Simulation summary

monoclinic Sc2 Se4 Zr1 [C2/m]; DFT-r2SCAN; Re(ε) at 633 nm 2.8; imaginary permittivity ε″ at 633 nm 4.3
hexagonal Ga2 Gd1 [P6/mmm]; DFT-r2SCAN; Re(ε) at 633 nm -0.07; imaginary permittivity ε″ at 633 nm 14
hexagonal Co1 Hf6 Sb2 [P-62m]; DFT-r2SCAN; Re(ε) at 633 nm 0.74; imaginary permittivity ε″ at 633 nm 19
PdAs [Pnma]; DFT-r2SCAN; Re(ε) at 633 nm -11; imaginary permittivity ε″ at 633 nm 17
rhombohedral Se8 Ta1 Zr3 [R-3m]; r2SCAN+rVV10; Re(ε) at 633 nm 6.4; imaginary permittivity ε″ at 633 nm 16
orthorhombic Mg3 Sr2 Zn6 [Cmmm]; DFT-r2SCAN; Re(ε) at 633 nm -15; imaginary permittivity ε″ at 633 nm 10
orthorhombic Ca1 Sn5 [Cmmm]; DFT-r2SCAN; Re(ε) at 633 nm -21; imaginary permittivity ε″ at 633 nm 20
tetragonal B2 Fe1 Rh5 Sc2 [P4/mbm]; DFT-r2SCAN; Re(ε) at 633 nm 6.1; imaginary permittivity ε″ at 633 nm 25